Calculated properties

## monoclinic Co2MnTe3 (P21/m, #11)
r2SCAN+rVV10 results
first-neighbor distance r(Co–Te): 2.52 Å
first-neighbor distance r(Mn–Te): 2.68 Å

## LaS2 (Pnma), (010) surface, ending in S over La
r2SCAN meta-GGA results
isotropic part of the surface stress tensor (positive for tension): 2.2 N/m

## cubic RhPtAs (F-43m, #216)
r2SCAN meta-GGA results
plasma frequency: 4.33 eV
square root of the mean-square Fermi velocity: 3.63 ×10⁵ m/s
resistivity–mean free path product (ρλ): 13.8 ×10⁻¹⁶ Ω m²

## hexagonal La7Ge3 (P63mc, #186)
r2SCAN meta-GGA results
computed bandgap: 0.0 eV

## monoclinic MoNiRu (P21/m, #11)
r2SCAN meta-GGA results
number of electrons in occupied 4d states per Mo atom: 5.2
mean energy of the filled molybdenum 4d states measured from the Fermi level: -2.81 eV
number of electrons in occupied 3d states per Ni atom: 8.8
mean energy of the filled nickel 3d states measured from the Fermi level: -2.06 eV
number of electrons in occupied 4d states per Ru atom: 7.2
mean energy of the filled ruthenium 4d states measured from the Fermi level: -2.99 eV

## monoclinic Ni8As2P (C2/m, #12)
DFT (PBEsol) results
formation enthalpy: -0.3 eV/atom

## hexagonal Ta2NiAl3 (P63/mmc, #194)
DFT (PBEsol) results
formation enthalpy: -0.5 eV/atom

## Tl2Ag2ZrSe4 (C2/m)
r2SCAN+rVV10 results
E_above_hull: 18 meV per atom
cohesive energy: 3.82 eV/atom
D_calc: 7.66 g cm⁻³
formation energy with SOC: -0.695 eV/atom

## tetragonal ordered Pt3In0.5Al0.5 (P4/mmm, #123)
HSE06 hybrid DFT results
B_0: 232 GPa

## monoclinic Cu2CdIn2Se5 (Cm, #8)
r2SCAN meta-GGA results
G: 21 GPa
elastic modulus (E): 56 GPa

## monoclinic ordered AlSI0.5Cl0.5 (Cm, #8)
r2SCAN+rVV10 results
electron density-of-states effective mass: 2.1 mₑ
300 K effective density of conduction-band states N_C: 7.7e+19 per cm³
ΔE to next CB: 0.69 eV
hole effective mass: 0.76 mₑ
DOS effective mass m*_DOS (holes): 3.7 mₑ
N_v at 300 K: 1.8e+20 per cm³

## Co2Ni (P-3m1), double counting: fixed, bands: pbesol, kelvin: 600
PBEsol+DMFT at 600 K with a fixed double counting, paramagnetic results
energy gap from paramagnetic DMFT: 0.0 eV
m*/m_band (DMFT): 3.50
Sommerfeld coefficient γ per formula unit from DMFT: 144.3 mJ/(mol K²)
maximum single-axis long-lived local moment of the paramagnetic phase from DMFT: 1.22 μ_B
maximum root-mean-square z component of the instantaneous local moment in DMFT: 1.74 μ_B

## tetragonal CoNiIr4 (P4/mmm, #123)
HSE06 hybrid DFT results
remark: doubtful
average volume per atom: 14 Å^3/atom

## triclinic Hf2ON2 (P1, #1), Al substitutional on Hf (AlHf), Wyckoff 1a (0.53, 0.76, 0.72), at the chemical potential limit that most favors the defect
r2SCAN with HSE06 band edges results
remark: further charges may be stable
E_form at the VBM (q = -1): 3.89 eV

## orthorhombic BiOF (bismuth oxide fluoride) (Pnma, #62)
r2SCAN+rVV10 shifted to the HSE06 gap results
RI (long-wavelength limit): 2.16
optical dielectric constant: 4.67
refractive index at 589 nm: 2.22
long-wavelength birefringence: 0.099
birefringence at 589 nm: 0.104
Abbe's number: 27
expt.: BiOF (zavaritskite, P4/nmm): refractive index 2.213 (at 589 nm)

## monoclinic La5Mg8Sn8 (C2/m, #12)
r2SCAN meta-GGA results
44 component of the elastic stiffness tensor in Voigt notation: 43.9 GPa
55 component of the elastic stiffness tensor in Voigt notation: 33.1 GPa
66 component of the elastic stiffness tensor in Voigt notation: 35.1 GPa
15 component of the elastic stiffness tensor in Voigt notation: -11.4 GPa
25 component of the elastic stiffness tensor in Voigt notation: 6.4 GPa
35 component of the elastic stiffness tensor in Voigt notation: -1.2 GPa

## orthorhombic Ca3ZnGa (Cmcm, #63)
r2SCAN meta-GGA results
3d-projected local density of states at the Fermi level per eV per calcium atom: 0.47
3d-projected local density of states at the Fermi level per eV per zinc atom: 0.008
4s-projected local density of states at the Fermi level per eV per gallium atom: 0.018
4p-projected local density of states at the Fermi level per eV per gallium atom: 0.77

## tetragonal In2GeTe (I-42d, #122), (001)-plane biaxial strain: -1.6%
DFT (PBEsol) results
average volume per atom: 32 Å^3/atom

## ZrTi2Pt4Sb4 (I-42m)
r2SCAN meta-GGA results
optical dielectric constant: 17.3
ionic dielectric constant: 3.50
optical index n: 4.16
birefringence: 0.088
below-bandgap Fresnel reflectance: 0.375
electronic polarizability: 48.8 Å³ per formula unit

## orthorhombic SrAg2 (Imma, #74)
r2SCAN meta-GGA results
optical dielectric constant (real part, 633 nm): -10
imaginary relative permittivity (2nk) at 633 nm: 15

## orthorhombic Sr3SnAs4 (Pnma, #62), S substitutional on As (SAs), 4c site (0.18, 0.25, 0.79), most favorable growth conditions for this defect
r2SCAN+rVV10 with HSE06 band edges results
remark: further charges may be stable
defect formation enthalpy with the Fermi energy at midgap: 0.87 eV

## monoclinic Tl5BiS4 (C2/m, #12)
r2SCAN+rVV10 results
number of electrons in occupied 6s states per Tl atom: 1.7
occupied Tl 6s band centre relative to the VBM: -4.81 eV
number of electrons in occupied 6p states per Tl atom: 1.1
number of electrons in occupied 6s states per Bi atom: 2.0
occupied Bi 6s band centre relative to the VBM: -9.96 eV
number of electrons in occupied 6p states per Bi atom: 2.1

## Cs2GaAlSe4 (C2)
r2SCAN+rVV10 results
absolute value of eQV_zz/h at the aluminum nucleus: 0.792 MHz
Al NQR frequency ν_NQR (highest line): 0.238 MHz

## tetragonal Ca3Y (P4/mmm, #123)
r2SCAN meta-GGA results
computed bandgap: 0.0 eV